DFT results

crystal & symmetry & functional & remark & result \\
\hline
monoclinic iridium tantalum niobium oxide (IrTaNbO7) & No. 8 & r2SCAN+rVV10 & - & unit cell volume (60 atoms) 810.0 Å³; volume per atom 13.50 Å³ \\
trigonal BaSb2O6 (barium metaantimonate) & No. 162 & GGA-PBEsol & - & unit cell volume 141.7 Å³; number of atoms in the cell 9 \\
orthorhombic Sr-La-Pd compound SrLaPd2 & No. 59 & r2SCAN meta-GGA & - & volume of the unit cell 212.6 Å³; number of atoms in the cell 8; volume per atom 26.58 Å³ \\
Al5As4Sb & I-4 & GGA-PBEsol & - & cell volume 481.6 Å³; number of formula units Z 2; volume per atom 24.08 Å³ \\
orthorhombic titanium vanadium niobium silicide (TiV2NbSi8) & No. 25 & GGA-PBE & - & cell volume V (12 atoms) 167.2 Å³ \\
D022 TaPt3 & - & r2SCAN+rVV10 & - & unit cell volume (8 atoms) 123.4 Å³; volume per atom 15.43 Å³ \\
monoclinic Y4AsPS2 & No. 10 & r2SCAN meta-GGA & - & conventional cell volume 180.1 Å³; number of formula units Z 1 \\
monoclinic zirconium vanadium carbide (Zr2V2C3) & No. 12 & r2SCAN meta-GGA & - & unit cell volume (14 atoms) 173.9 Å³ \\
tetragonal calcium yttrium tin nitride (CaY2SnN) & No. 123 & vdW-DF3-opt2 & - & unit cell volume 109.1 Å³; number of formula units Z 1 \\
tetragonal La2PdPtGa4Al8 & No. 139 & r2SCAN meta-GGA & - & unit-cell volume (32 atoms) 604.2 Å³ \\
orthorhombic rubidium lanthanum titanium oxide (RbLaTi2O6) & No. 25 & r2SCAN meta-GGA & - & unit cell volume 123.1 Å³; number of formula units Z 1; volume per atom 12.31 Å³ \\
cubic barium bismuth oxide (Ba2BiO) & No. 227 & r2SCAN+rVV10 & - & unit cell volume (Z = 16) 1967 Å³; volume per atom 30.74 Å³ \\
cubic Hf-Au-Al compound HfAu2Al & No. 225 & SCAN & - & cell volume 274.7 Å³; number of formula units Z 4 \\
trigonal Rb3Sb2Br9 & No. 164 & BEEF-vdW & - & cell volume (14 atoms) 560.0 Å³ \\
cubic Cu-Au-Sn compound CuAuSn & No. 216 & HSE06 hybrid DFT & - & unit cell volume (12 atoms) 243.2 Å³ \\
orthorhombic hafnium tin oxide (Hf3SnO8) & No. 42 & MACE-MPA-0 (machine-learned potential) & doubtful: this method may have relaxed the cell to another structure than the given one & conventional cell volume (Z = 4) 550.4 Å³ \\
monoclinic AlGa3SnSb2Te & No. 8 & GGA-PBEsol & - & cell volume 467.2 Å³; number of formula units Z 2 \\
trigonal zirconium tungsten nitride (ZrW5N6) & No. 162 & PET-OMat-S (machine-learned potential) & - & unit cell volume 126.2 Å³; number of atoms in the cell 12; volume per atom 10.52 Å³ \\
rhombohedral Al2S3 (dialuminum trisulfide) & No. 167 & r2SCAN+rVV10 & - & unit cell volume (hexagonal axes, 30 atoms) 512.4 Å³ \\
rhombohedral La-Ag-Ga compound LaAgGa2 & No. 166 & r2SCAN meta-GGA & - & conventional cell volume (hexagonal axes, Z = 3) 270.6 Å³ \\
cubic Ca4TeS3 & No. 221 & PET-OMAD-S (machine-learned potential) & - & conventional cell volume 198.0 Å³; number of formula units Z 1 \\
rhombohedral silver niobium nitride (AgNbN2) & No. 166 & PET-OMat-S (machine-learned potential) & - & unit cell volume (hexagonal axes, Z = 3) 153.6 Å³ \\
tetragonal Ta-Co compound TaCo & No. 129 & r2SCAN meta-GGA & - & conventional cell volume 58.31 Å³; number of atoms in the cell 4; volume per atom 14.58 Å³ \\
NiAs2S4 & C2/m & r2SCAN+rVV10 & - & unit cell volume (Z = 4) 564.5 Å³ \\